crystal; space group; case; measured; functional; result
ferroelectric orthorhombic HfO2; -; under uniaxial strain of -1.5% in the [001] direction; unstrained HfO2 (phase not stated): band gap = 5.68 eV; r2SCAN0; computed band gap 7.23 eV
Rb3CuO2; P41212, No. 92; temperature: 300; -; Boltzmann equation in PET-MAD, on a structure that the potential relaxed and DFT didn't; average fractional linewidth Γ/ω at room temperature from the phonon BTE with an ML potential 20.60 %